Calculated properties

AgHg2Te2I (Imm2); HSE06 with spin-orbit coupling; single-axis share of the spin texture at the conduction band minimum in HSE06: 50 %; CBM spin splitting (HSE06): 78 meV; energy gap Eg from the HSE06 hybrid functional with spin–orbit interaction: 0.54 eV; single-axis spin fraction at the valence band edge in HSE06: 55 %; HSE06 spin-splitting energy ΔE at the VBM: 136 meV; linear-in-k spin-splitting parameter of the conduction band edge from HSE06: 1.68 eV Å
rhombohedral BaPH (#160); HSE06 with spin-orbit coupling; single-axis share of the spin texture at the conduction band minimum in HSE06: 94 %; CBM spin splitting (HSE06): 1 meV; energy gap Eg from the HSE06 hybrid functional with spin–orbit interaction: 1.45 eV; HSE06 spin-splitting energy ΔE at the VBM: 0.000 meV; αR (CBM, HSE06): 0.10 eV Å; αR (VBM, HSE06): 0.00 eV Å